DFT results

ordered Hf0.5Ti0.5CuSi2 (P4mm) was studied in DFT-r2SCAN, where its Re(ε) at 633 nm equals 0.30 and its imaginary part of the dielectric function at 633 nm equals 24.
Within DFT-r2SCAN, Be2GaPN4 (Pnma) is found to have a m_h* along the heaviest direction of 2.32 mₑ, a splitting between the top two valence bands at the VBM of 0.06 eV, a minimum VB1–VB2 splitting over states near the VBM of 0.00 eV and an energy separation between the VBM and the opposite-spin valence band edge of 0.00 eV.